Simulation summary

[r²SCAN] Zr3Zn4In2 (C2/m): interband part of Im ε(ω) at a photon energy of 3 eV = 13, interband part of Im ε(ω) at a photon energy of 5 eV = 9.2
[r²SCAN] AgIn2S4 (Fd-3m): interband part of Im ε(ω) at a photon energy of 3 eV = 1.2, interband part of Im ε(ω) at a photon energy of 5 eV = 10
[r²SCAN] Ca7In10 (R-3m): interband part of Im ε(ω) at a photon energy of 3 eV = 11, interband part of Im ε(ω) at a photon energy of 5 eV = 4.4
[r²SCAN] ZnInSnS4 (Imma): interband part of Im ε(ω) at a photon energy of 3 eV = 3.6, interband part of Im ε(ω) at a photon energy of 5 eV = 11
[r²SCAN] Ba2Au2In (Cmmm): interband part of Im ε(ω) at a photon energy of 0.5 eV = 43, interband part of Im ε(ω) at a photon energy of 0.75 eV = 33, interband part of Im ε(ω) at a photon energy of 1 eV = 23, interband part of Im ε(ω) at a photon energy of 1.25 eV = 16, interband part of Im ε(ω) at a photon energy of 1.5 eV = 12, interband part of Im ε(ω) at a photon energy of 2 eV = 8.5
[r²SCAN] Ag3Zn2Ga (Cmcm): interband part of Im ε(ω) at a photon energy of 0.5 eV = 123, interband part of Im ε(ω) at a photon energy of 0.75 eV = 91, interband part of Im ε(ω) at a photon energy of 1 eV = 57, interband part of Im ε(ω) at a photon energy of 1.25 eV = 52, interband part of Im ε(ω) at a photon energy of 1.5 eV = 36, interband part of Im ε(ω) at a photon energy of 2 eV = 20
[r²SCAN] Sc6Ni2Ag (Immm): interband part of Im ε(ω) at a photon energy of 3 eV = 11, interband part of Im ε(ω) at a photon energy of 5 eV = 5.3
[r²SCAN] Ti5Al2C3 (R-3m): interband part of Im ε(ω) at a photon energy of 0.5 eV = 41, interband part of Im ε(ω) at a photon energy of 0.75 eV = 28, interband part of Im ε(ω) at a photon energy of 1 eV = 24, interband part of Im ε(ω) at a photon energy of 1.25 eV = 18, interband part of Im ε(ω) at a photon energy of 1.5 eV = 19, interband part of Im ε(ω) at a photon energy of 2 eV = 16
[r²SCAN] Hf2NiN (Cmcm): interband part of Im ε(ω) at a photon energy of 3 eV = 10, interband part of Im ε(ω) at a photon energy of 5 eV = 6.1
[r²SCAN] La2Zn2In (Cmmm): interband part of Im ε(ω) at a photon energy of 0.5 eV = 58, interband part of Im ε(ω) at a photon energy of 0.75 eV = 39, interband part of Im ε(ω) at a photon energy of 1 eV = 26, interband part of Im ε(ω) at a photon energy of 1.25 eV = 24, interband part of Im ε(ω) at a photon energy of 1.5 eV = 21, interband part of Im ε(ω) at a photon energy of 2 eV = 20
[r²SCAN] Mo4P3 (Pnma): interband part of Im ε(ω) at a photon energy of 0.5 eV = 74, interband part of Im ε(ω) at a photon energy of 0.75 eV = 54, interband part of Im ε(ω) at a photon energy of 1 eV = 42, interband part of Im ε(ω) at a photon energy of 1.25 eV = 37, interband part of Im ε(ω) at a photon energy of 1.5 eV = 31, interband part of Im ε(ω) at a photon energy of 2 eV = 24
[r²SCAN+rVV10] Y4GeSb2Se (P2/m): interband part of Im ε(ω) at a photon energy of 3 eV = 9.1, interband part of Im ε(ω) at a photon energy of 5 eV = 9.6